Measurements on NaTaO3 (Pnma) find a band gap of 4.0 eV (orthorhombic perovskite).
Q: What does G0W0@r2SCAN give for orthorhombic NaTaO3 (Pnma) (against: water)?
A: The bandgap calculated with G0W0 is 4.62 eV.